Computed values

K5ThP3 in C2/m
functional: r²SCAN+rVV10
unit-cell volume (36 atoms): 1257 Å³

cubic RhTaGe in No. 216
functional: PBEsol
unit-cell volume: 206.3 Å³
number of formula units Z: 4

hexagonal AlB2 (aluminium diboride) in No. 191
functional: vdW-DF3-opt2
unit-cell volume (3 atoms): 25.64 Å³

RbCaSbBr6 in P-31m
functional: HSE06
unit-cell volume: 718.3 Å³
number of formula units Z: 2
volume per atom: 39.90 Å³

rhombohedral NaLuS2 (sodium lutetium sulfide) in No. 166
functional: AM05
unit-cell volume (hexagonal axes): 257.8 Å³
number of formula units Z: 3
volume per atom: 21.48 Å³

trigonal Pd2NiAu in No. 156
functional: PBEsol
unit-cell volume (Z = 1): 57.28 Å³

rhombohedral GeSb2Te4 (GST-124) in No. 160
functional: rev-vdW-DF2
unit-cell volume (hexagonal axes, Z = 3): 675.1 Å³

rhombohedral CsSbTe2 in No. 166
functional: r²SCAN+rVV10
unit-cell volume (hexagonal axes): 466.1 Å³
number of formula units Z: 3
volume per atom: 38.84 Å³

A15 InNb3
functional: SevenNet-0 (machine-learned potential)
unit-cell volume: 152.2 Å³
number of formula units Z: 2

triclinic Si10C8SnGe in No. 1
functional: GFN1-xTB (tight binding)
unit-cell volume: 267.9 Å³
number of atoms in the cell: 20

orthorhombic AlCoAgO3 in No. 44
functional: CHGNet 0.3.0 (machine-learned potential)
remark: not the ground state
unit-cell volume (Z = 2): 140.8 Å³

monoclinic Ho2KRbS4 in No. 12
functional: PET-OMat-S (machine-learned potential)
unit-cell volume: 427.5 Å³
number of atoms in the cell: 16
volume per atom: 26.72 Å³

B32 GaLi
functional: r2SCAN
unit-cell volume: 234.9 Å³
number of atoms in the cell: 16

tetragonal La2Y2O in No. 123
functional: AM05
unit-cell volume: 124.0 Å³
number of atoms in the cell: 5

Si2GeC in P-4m2
functional: PET-MAD-S 1.6 (machine-learned potential)
unit-cell volume (Z = 1): 59.80 Å³

triclinic Zr2Hf4BeCl12 in No. 1
functional: r²SCAN+rVV10
unit-cell volume: 431.5 Å³
number of formula units Z: 1

trigonal BaTiS3 (barium titanium trisulfide) in No. 156
functional: optB88-vdW
unit-cell volume (5 atoms): 120.8 Å³
volume per atom: 24.16 Å³

PtAuSe2 in P2/m
functional: LDA
unit-cell volume: 171.8 Å³
number of atoms in the cell: 8

Zn7BeTeSe7 in P1
functional: r2SCAN
unit-cell volume: 362.1 Å³
number of formula units Z: 1
volume per atom: 22.63 Å³

tetragonal Bi3KRb2O9 in No. 123
functional: r2SCAN
unit-cell volume (Z = 1): 225.8 Å³

orthorhombic GeSiC in No. 44
functional: PET-OMAD-S (machine-learned potential)
unit-cell volume (Z = 4): 169.1 Å³
volume per atom: 14.09 Å³

rhombohedral CoFe7 in No. 166
functional: SevenNet-l3i5 (machine-learned potential)
unit-cell volume (hexagonal axes): 275.9 Å³
number of atoms in the cell: 24

trigonal MoTi2CN2 in No. 156
functional: PET-OMAD-S (machine-learned potential)
unit-cell volume: 57.85 Å³
number of atoms in the cell: 6

monoclinic Eu5O10Se2Br3 in No. 12
functional: r2SCAN
unit-cell volume (40 atoms): 702.0 Å³